DFT results

| Formula | Symmetry | Case | Theory | Remark | Result |
|---|---|---|---|---|---|
| cristobalite-type BAsO4 | - | - | DFT (PBEsol) | - | VRH shear modulus G 40.96 GPa; isotropic Young's modulus in the Voigt–Reuss–Hill (VRH) scheme 97.37 GPa; second-order elastic constant C11 113.2 GPa; second-order elastic constant C12 -11.98 GPa; second-order elastic constant C13 44.55 GPa |
| ZnMg3O4 | C2/m | - | PBEsol+D3(BJ) | - | computed smallest valence-to-conduction band gap at the same k-point 3.671 eV |
| Cd2Pt | Fm-3m | - | r2SCAN meta-GGA | - | formation energy per atom -0.3 eV/atom |
| BiNbS2 | P-6m2 | - | rev-vdW-DF2 | - | mass per unit volume 6.98 g/cm^3; energy relative to competing phases 6 meV per atom; electronic DOS g(EF) 0.22 per eV per atom |
| D022 Al3Ti | - | - | DFT-LDA | without LO-TO splitting | top zone-centre optical mode 358 cm-1 |
| PbAg2S2 | P-3m1 | - | PET-OMat-S (machine-learned potential) | - | lowest zone-centre optic mode frequency (negative when imaginary) 43.53 cm-1 |
| PtGeTe | Pca21 | - | r²SCAN+rVV10 | - | cell volume per atom 21 Å^3/atom |
| alpha-PbF2 | Pnma | - | r²SCAN+rVV10 | - | dn_avg/dP 10.77 10⁻³ per GPa; max. stress optical coefficient (SOC) 5.93 per TPa; maximum acousto-optic figure of merit M2 for longitudinal waves 10.7 10⁻¹⁵ s³/kg; largest Brillouin scattering figure of merit n⁷p²/ρv 159.1 10⁻⁹ m² s/kg |
| rhombohedral CsGeCl3 | - | - | G0W0@r²SCAN | - | computed minimum direct gap minus fundamental gap from G0W0, excluding exciton binding 0.00 eV |
| Nb2CrO6 | P42/mnm | - | r²SCAN+U+rVV10 | - | formation energy per atom -2.8 eV/atom |
| GaVSb | P3112 | (0001) facet, 4.6 Å thick film | DFT (PBEsol) | - | average DOS within approximately ±0.2 eV of the Fermi level 0.566 states/eV per atom; max. atomic spin moment ms 0.000 μB |
| W3Ti2Si3 | P63/mcm | - | r2SCAN meta-GGA | - | formation energy per atom -0.4 eV/atom |
| NbTaGe | P3m1 | - | r2SCAN meta-GGA | - | average DOS within approximately ±0.2 eV of the Fermi level 0.435 states/eV per atom; mean Fermi speed 4.829 10⁵ m/s |
| Ti3Cs2O7 | P-421m | - | r2SCAN meta-GGA | - | cell volume per atom 20 Å^3/atom |
| ZnSnSe2 | R3m | - | PBE+D3(BJ) | - | lowest zone-centre optic mode frequency (negative when imaginary) 33.07 cm-1 |
| Rb4ThO4 | C2/m | - | r2SCAN meta-GGA | - | formation energy per atom -2.2 eV/atom |